Cu$_2$CdSnSe$_3$Te (Cm) / r²SCAN / shortest Sn nearest-neighbour distance: 2.593 Å / largest Sn–ligand distance in the first coordination shell: 2.767 Å